DFT results

With DFT-r2SCAN, we obtain for Sc<sub>4</sub>O (Cmce) a conventional cell volume (20 atoms) of 390.3 Å³ and a volume per atom of 19.52 Å³.

Calculations on K3LiI4 (Pm-3m) with DFT-PBEsol yield a conventional cell volume (8 atoms) of 317.6 Å³.

Calculations on Y<sub>6</sub>MgZn<sub>3</sub>Ga<sub>2</sub> (Cm) with DFT-HSE06 yield a conventional cell volume of 565.6 Å³ and a number of formula units Z of 2.

With DFT (LDA), we obtain for YNiCu (P-6m2) a conventional cell volume of 49.30 Å³ and a number of atoms in the cell of 3.